Computed values

Compound, Space group, Theory, Lightness (L*), CIELAB a*, Yellowness (b*), Colour coordinate C* (CIELAB)
cubic CaAu6In, No. 200, r2SCAN, 80, 2, 8, 8
tetragonal IrPdAs, No. 129, r2SCAN, 80, -1, 7, 7
ScPd5Pt6, Immm, r2SCAN, 85, 3, 2, 4
Ni6ZnIn, P4/mmm, r2SCAN, 85, 0.00, 7, 7
orthorhombic Y4ZnInO, No. 63, r2SCAN, 76, 2, 3, 3
orthorhombic PrPtSn, No. 62, r2SCAN, 71, 2, 2, 3
Ag2Zn, P-3m1, r2SCAN, 92, 2, 8, 8
tetragonal LaYbOs2Si2, No. 99, r2SCAN, 72, 0.00, 2, 2
Ba6In2N, Fm-3m, r2SCAN, 68, -3, 16, 16
orthorhombic Zr2NiPd, No. 38, r2SCAN, 77, -1, 3, 3
cubic NiPdZn2, No. 225, r2SCAN, 79, -7, -1, 7
orthorhombic La3Pd4Ge2Si2, No. 71, r2SCAN, 68, 6, -1, 6
tetragonal HfFePt2, No. 139, r2SCAN, 78, 2, 0.00, 2
orthorhombic La2Ni2Al, No. 65, r2SCAN, 81, -2, 3, 3
tetragonal PrFeGe3, No. 107, r2SCAN, 79, 0.00, 1, 1
monoclinic HfTaTe4, No. 12, r2SCAN+rVV10, 63, 6, 4, 7